Computed values

Pt2Cu3Ga in Pmm2, No. 25 was studied in DFT-r2SCAN, where its gallium 4p occupation number per atom equals 2.4 and its Ga 4p-band center vs. EF (occupied states) equals -4.77 eV. Y2Ni3PtAs4 in P-4m2 was studied in DFT-r2SCAN, where its interband imaginary permittivity ε″ at 0.5 eV equals 45, its interband imaginary permittivity ε″ at 0.75 eV equals 49, its interband imaginary permittivity ε″ at 1 eV equals 33, its interband imaginary permittivity ε″ at 1.25 eV equals 25, its interband imaginary permittivity ε″ at 1.5 eV equals 20 and its interband imaginary permittivity ε″ at 2 eV equals 17. Fe6BSi2 in P-62m was studied in r²SCAN-L, where its magnetic moment per atom equals 1.40 μB/atom. Within r²SCAN+rVV10, BaCuPaSe4 in P21/m, No. 11 is found to have a barium 5p occupation number per atom of 6.0, a band center ε_5p − E_VBM of occupied Ba states of -13.57 eV, a copper 3d occupation number per atom of 9.6, a band center ε_3d − E_VBM of occupied Cu states of -2.63 eV, a protactinium 6d occupation number per atom of 2.7 and a protactinium 5f occupation number per atom of 1.7. Within r²SCAN+U, NiMn2Ti3(PO4)6 in R3 is found to have a volume magnetization μ0M of 0.32 T. the 2D heterostructure Mo0.5W0.5Se2/HfS2 was studied in r²SCAN+rVV10, where its adhesion energy equals 15.63 meV Å⁻², its vdW gap width equals 3.433 Å and its interlayer dipole step equals -0.05 eV. Within r²SCAN+rVV10 with HSE06 band edges, the TaRuSb(110) (F-43m)/AlP(110) (F-43m) heterojunction is found to have a valence band offset of TaRuSb with respect to AlP of 0.749 eV and a conduction band offset of TaRuSb with respect to AlP of -0.269 eV. RbVF4 in Cmmm, No. 65 was studied in r²SCAN+U, where its first-neighbor distance r(V–F) equals 1.89 Å and its first-neighbor distance r(Rb–F) equals 3.05 Å. Ba3NpN4 in Pmn21, No. 31 was studied in DFT-r2SCAN, where its computed Eg equals 0.55 eV. Within r²SCAN+rVV10 with HSE06 band edges, I-42d AgInS2(110) on P4/nmm PrOI(001) (remark: 4f levels left out) is found to have a valence band offset of AgInS2 with respect to PrOI of 0.827 eV and a conduction band offset of AgInS2 with respect to PrOI of -2.04 eV. LuScTi2O7 in C2, No. 5 was studied in HSE06+BSE (remark: doubtful), where its lowest direct exciton binding energy equals 1.048 eV, its lowest optically allowed excitonic transition energy equals 4.522 eV and its BSE refractive index at 589 nm equals 2.141. VTe2 in P-1, No. 2 was studied in r²SCAN+rVV10, where its crystal density equals 6.41 g/cm^3, its E_coh equals 3.70 eV atom⁻¹ and its DOS at the Fermi level equals 0.241 per eV per atom. An O interstitial (O_i) in PrOBr in P4/nmm, No. 129 was studied in r²SCAN+rVV10 with HSE06 band edges (remark: further charges may be stable), where its number of unpaired spins in charge state +2 equals 0.00, its number of unpaired spins in charge state 0 equals 0.00, its number of unpaired spins in charge state -1 equals 1 and its number of unpaired spins in charge state -2 equals 0.00. Within DFT-r2SCAN, Pt2CuSn in I4/mmm is found to have a first-neighbor distance r(Pt–Cu) of 2.78 Å and a first-neighbor distance r(Pt–Sn) of 2.78 Å. WRe3P6Sb2 in Cm, No. 8 was studied in SevenNet-l3i5 (machine-learned potential) (remark: doubtful: it relaxed to a cell whose proportions differ from the given one's by over 8%), where its lowest Γ-point phonon frequency excluding acoustic modes (imaginary reported as negative) equals 51.28 cm^-1. Within DFT-HSE06, TiIrRhPb in I-4m2, No. 119 is found to have a lowest Γ-point phonon frequency excluding acoustic modes (imaginary reported as negative) of 119.8 cm^-1. the (10-12) MgIr2 surface in P63/mmc, No. 194 was studied in BEEF-vdW, on RPBE's structures, where its adsorption energy ΔE_O calculated with the BEEF-vdW functional equals -0.43 eV, its E_ads of CO (BEEF-vdW) equals -2.17 eV and its oxygen adsorption energy minus CO adsorption energy calculated with the BEEF-vdW functional equals 1.75 eV. ThPo5 in Cmcm, No. 63 was studied in r²SCAN+D4, where its V/N equals 42.1 A^3/atom. ZrCoAl4 in Pmma was studied in DFT-r2SCAN, where its Drude plasma energy ħΩ_p equals 3.02 eV, its r.m.s. Fermi speed equals 2.99 ×10⁵ m/s, its resistivity–mean free path product (ρλ) equals 17.4 ×10⁻¹⁶ Ω m², its lowest plasma frequency ωp equals 2.14 eV, its highest plasma frequency ωp in any direction equals 3.64 eV and its ρλ product along the best axis equals 12.2 ×10⁻¹⁶ Ω m². A vacancy on the O sublattice (VO) in BaSr2GaO4F in I4/mcm, No. 140 (growth conditions most conducive to defect formation) was studied in r²SCAN with HSE06 band edges (remark: further charges may be stable), where its formation energy (EF = Eg/2) equals 1.02 eV. Within DFT-r2SCAN, InAl2CrS6 in C2/c, No. 15 is found to have a B/G ratio of 2.03, a longitudinal elastic wave velocity (vl) of 6.22 km s⁻¹, a shear-wave speed cs of 3.39 km s⁻¹, an average sound speed v_avg of 3.78 km s⁻¹, a θD of 414 K and a κL,min of 0.98 W/m-K. F-43m BeSe(110) on F-43m CuCl(110) was studied in r²SCAN+rVV10, where its work of separation per unit interface area equals 0.88 J m⁻², its minimum distance across the interface equals 2.12 Å and its potential energy step across the interfacial dipole layer equals 0.44 eV. Pb3SnS2Se2 in P4/mmm was studied in DFT-PBEsol, where its elastic constant C44 equals 16.53 GPa, its Hill-averaged Poisson ratio equals 0.276, its longitudinal sound speed in the polycrystalline material equals 3.590 km s⁻¹, its transverse elastic wave velocity in the polycrystal equals 1.996 km s⁻¹ and its Debye temperature (elastic) equals 221.8 K. Mo3Ru in P2/m, No. 10 was studied in optB88-vdW, where its DOS near EF (about ±0.2 eV) equals 0.991 states/eV per atom and its average Fermi velocity equals 4.337 10⁵ m/s. Within DFT-r2SCAN, ZrAu3Al2 in P63/mmc, No. 194 is found to have a DOS(EF) (with SOC) of 0.44 per eV per atom. Within HSE06 + SOC, electrons in SrZnAs2O7 in P21/c is found to have a thermoelectric power (TEP) at 600 K with doping of 1e+18 per cubic centimetre of -476 uV/K, a thermoelectric power (TEP) at 600 K with doping of 1e+19 per cubic centimetre of -281 uV/K and a thermoelectric power (TEP) at 600 K with doping of 1e+20 per cubic centimetre of -113 uV/K. Within DFT-PBEsol, a neutral Co-on-Pd antisite defect (CoPd) (next to 4 Co, 2 Ni and 6 Pd) in Co5Pd4Ni3 in Cm, No. 8 (36 atoms per supercell) is found to have a mean outward displacement of first-shell atoms from the defect site of -0.047 Å and a maximum host-atom displacement of 0.130 Å. CaNiO3 in R-3c, No. 167 was studied in DFT-PBEsol, where its ΔEf equals -1.65 eV atom⁻¹. Tl4UO5 in I4/m, No. 87 was studied in DFT-r2SCAN, where its me* along c equals 22 m0. LaLuO3(111) (Pnma) with a Mo2N(101) (I41/amd) overlayer was studied in r²SCAN+rVV10, where its minimum interfacial distance equals 1.97 Å. YPS4 in P-1, No. 2 (temperature: 300 K) was studied in r²SCAN+rVV10, where its median vg (heat carriers, lowest-κ direction) equals 1.3 km s⁻¹ and its median τ of heat-carrying phonons along the direction of lowest κ equals 24 ps. Within DFT-HSE06, the (100) Na2MgSnSe4 surface in I-4, No. 82 (17.2 Å thick film) is found to have an E_vac − E_CBM of 3.88 eV.